With r²SCAN, we obtain for Ti6MnSe2 (space group P-62m) an elastic constant (C11) of 228 GPa, an elastic constant (C12) of 105 GPa, an elastic constant (C13) of 83.6 GPa, an elastic constant (C33) of 173 GPa and an elastic constant (C44) of 85.4 GPa.